SnAlCuSe$_4$ (space group I-4), absolute temperature 300 K / r²SCAN+rVV10 / phonon frequency below which 50% of the heat is carried 33 cm^-1 / phonon frequency below which 90% of the heat is carried 59 cm^-1
Bi$_2$EuO$_4$I (space group P4/mmm), absolute temperature 600 K / r2SCAN / phonon frequency below which 50% of the heat is carried 67 cm^-1 / phonon frequency below which 90% of the heat is carried 304 cm^-1
ErNbO4 (space group C2/c), at 600 K / r2SCAN / phonon frequency below which 50% of the heat is carried 71 cm^-1 / phonon frequency below which 90% of the heat is carried 385 cm^-1
CoNa4TeO6 (space group P2/c), at 300 K / r²SCAN+U / phonon frequency below which 50% of the heat is carried 59 cm^-1 / phonon frequency below which 90% of the heat is carried 180 cm^-1